Calculated properties

Q: What does SCAN+rVV10 give for PbSiN2 (I-42d)?
A: The cell volume (16 atoms) is 215.1 Å³.

Task: estimate the LDA result for ordered In₀.₅Al₀.₅N (Pmm2, No. 25).
Answer: cell volume 149.2 Å³, number of atoms in the cell 12 and volume per atom 12.43 Å³

Task: estimate the r2SCAN+rVV10 result for AgGa₄ (P4/mmm, No. 123).
Answer: cell volume (5 atoms) 95.30 Å³

Task: estimate the PBEsol result for CdNi₃O₄ (Pm3̄n, No. 223).
Answer: cell volume 157.4 Å³ and number of atoms in the cell 16

Q: What does PBEsol give for YGaS3 (Pnma)?
A: The cell volume (Z = 4) is 385.0 Å³.

Task: estimate the r2SCAN result for Tm2Cd6Zn (P6/mmm).
Answer: cell volume (9 atoms) 198.7 Å³

Task: estimate the MACE-MPA-0 (machine-learned potential) result for quartz-type GeO₂.
Answer: cell volume (Z = 3) 129.3 Å³ and volume per atom 14.37 Å³

Task: estimate the r2SCAN+rVV10 result for K₂LuF₅ (Cmcm, No. 63).
Answer: cell volume (32 atoms) 520.0 Å³

Task: estimate the CHGNet 0.3.0 (machine-learned potential) result for BaYCuCoO₅ (P4mm, No. 99).
Answer: cell volume 118.8 Å³ and number of atoms in the cell 9

Task: estimate the SCAN result for ordered Ge₀.₂Si₀.₈ (I4̄m2, No. 119).
Answer: cell volume (20 atoms) 410.1 Å³

Q: What does r2SCAN+rVV10 give for K₃SbTe₃ (R3m, No. 160)?
A: The cell volume (hexagonal axes) is 807.5 Å³ and the number of atoms in the cell is 21.

Task: estimate the GFN1-xTB (tight binding) result for Ga3Al2AsP3Sb (C2).
Answer: cell volume 924.4 Å³ and number of formula units Z 4

Task: estimate the r2SCAN result for La₄RuSn₈ (Pmm2, No. 25).
Answer: cell volume (Z = 1) 370.5 Å³ and volume per atom 28.50 Å³

Q: What does r2SCAN give for Ga₂Al₅P₇ (R3m, No. 160)?
A: The cell volume (hexagonal axes) is 857.5 Å³ and the number of atoms in the cell is 42.

Q: What does r2SCAN give for TiTa₂W₃N₆ (P3m1, No. 156)?
A: The cell volume is 123.6 Å³ and the number of formula units Z is 1.

Q: What does r2SCAN+rVV10 give for Ti3TeSe5 (P31m)?
A: The cell volume is 208.2 Å³, the number of formula units Z is 1 and the volume per atom is 23.14 Å³.